Calculated properties

## Rb2Cs2PCl (#166)
PET-MAD-S 1.6 (machine-learned potential) results
volume of the unit cell (hexagonal axes): 823.8 Å³
number of atoms in the cell: 18

## Mo2SSe3 (P-6m2)
r2SCAN+D3(BJ) results
volume of the unit cell: 237.3 Å³
number of formula units Z: 2

## rock-salt scandium monoarsenide (#225)
PBE results
volume of the unit cell: 164.8 Å³
number of atoms in the cell: 8
volume per atom: 20.60 Å³

## Nb4Mo2SiGe3 (Amm2)
r2SCAN results
volume of the unit cell: 320.0 Å³
number of formula units Z: 2

## LaCo3Ge2 (#194)
r2SCAN results
volume of the unit cell (12 atoms): 199.3 Å³
volume per atom: 16.61 Å³

## LaPtIn (P-62m)
PET-MAD-S 1.6 (machine-learned potential) results
volume of the unit cell: 215.0 Å³
number of atoms in the cell: 9

## Rb3Sc3US8 (#166)
r2SCAN+rVV10 results
volume of the unit cell (hexagonal axes, 45 atoms): 1176 Å³

## Lu2Ni14As3 (#166)
r2SCAN results
volume of the unit cell (hexagonal axes): 705.1 Å³
number of formula units Z: 3

## Rh4Zn2GaSi (#123)
r2SCAN results
volume of the unit cell: 104.3 Å³
number of atoms in the cell: 8

## NaKBr2 (#225)
PET-OMat-S+D3(BJ) (machine-learned potential) results
volume of the unit cell (16 atoms): 443.6 Å³
volume per atom: 27.72 Å³

## Ta2ReS6 (Cm)
vdW-DF-C09 results
volume of the unit cell (18 atoms): 319.1 Å³

## Zr5Ge3 (P63/mcm)
OFR2 results
volume of the unit cell (16 atoms): 313.0 Å³
volume per atom: 19.56 Å³